Computed values

Crystal, Space group, Functional, Result
RbKC2, Pnma, GGA-PBEsol, cell volume 394.1 Å³; number of formula units Z 4
double perovskite YBa2SbO6, "Fm-3m, No. 225", GGA-PBEsol, cell volume (40 atoms) 592.5 Å³
Bi2Te2Se, "Immm, No. 71", vdW-DF-cx, cell volume 328.8 Å³; number of formula units Z 2
Rh6TiHf, "P4/mmm, No. 123", BEEF-vdW, cell volume 119.7 Å³; number of formula units Z 1
Zr2TiN, P63/mmc, HSEsol, cell volume 130.2 Å³; number of atoms in the cell 8; volume per atom 16.27 Å³
KTi2VF10, Fdd2, PBE+U, cell volume (Z = 8) 1755 Å³
MnPr2N3, "Immm, No. 71", r²SCAN+rVV10, cell volume (12 atoms) 175.4 Å³; volume per atom 14.62 Å³
GeSnO3, "Amm2, No. 38", PET-OMat-S (machine-learned potential), cell volume 139.2 Å³; number of formula units Z 2
Cu5BaP3, "Cmcm, No. 63", r²SCAN, cell volume (Z = 4) 563.0 Å³; volume per atom 15.64 Å³
Al2Zr6P, "P-62m, No. 189", HSE, cell volume (9 atoms) 182.7 Å³
CuPtCo2, "R-3m, No. 166", r²SCAN, cell volume (hexagonal axes) 1755 Å³; number of formula units Z 36
Sc4RuAl3, P4/mmm, r²SCAN, cell volume (8 atoms) 148.0 Å³
Al4Cu2NiRh, "Amm2, No. 38", GGA-PBEsol, cell volume 202.6 Å³; number of formula units Z 2
PdAlSrGe2, "I-4m2, No. 119", PET-MAD-S 1.6 (machine-learned potential), cell volume (10 atoms) 199.0 Å³
Al, "Fm-3m, No. 225", GGA-PBE, cell volume (4 atoms) 65.74 Å³
NbPd2, I4/mmm, SevenNet-l3i5 (machine-learned potential), cell volume (6 atoms) 97.78 Å³; volume per atom 16.30 Å³
Ag8Ge, "I4/mmm, No. 139", mBEEF, cell volume (18 atoms) 313.0 Å³; volume per atom 17.39 Å³
Co4ThB, "P6/mmm, No. 191", r²SCAN, cell volume (12 atoms) 151.9 Å³; volume per atom 12.66 Å³
ordered Hg0.5Mg0.5S, "P4/mmm, No. 123", GGA-PBEsol, cell volume 76.74 Å³; number of atoms in the cell 4; volume per atom 19.19 Å³
Sn2Au3RuEr2, "P-4m2, No. 115", PET-OMat-S (machine-learned potential), cell volume (Z = 1) 166.5 Å³; volume per atom 20.82 Å³
C12H12Cl4AuN2, P-1, r²SCAN+D3(BJ), cell volume (31 atoms) 358.9 Å³; volume per atom 11.58 Å³
Mo5Ge3, "I4/mcm, No. 140", r²SCAN, cell volume (32 atoms) 481.0 Å³
SiP2O7, "P-1, No. 2", r²SCAN, cell volume (20 atoms) 203.6 Å³
Sc4Si2N, "I4/mmm, No. 139", r²SCAN, cell volume 252.7 Å³; number of atoms in the cell 14